Computed values

| Formula | Symmetry | Method | Result |
|---|---|---|---|
| Ag2HgGeS4 | I-42m | r2SCAN | conventional cell volume 370.4 Å³; number of formula units Z 2 |
| UNbC2 | R-3m | r2SCAN | unit cell volume (hexagonal axes, 12 atoms) 156.5 Å³ |
| AlTeF | P-1 | optPBE-vdW | volume of the conventional unit cell 143.0 Å³; number of atoms in the cell 6; volume per atom 23.84 Å³ |
| CaCuO2 | P4/mmm | SevenNet-0 (machine-learned potential) | cell volume V (Z = 1) 48.02 Å³ |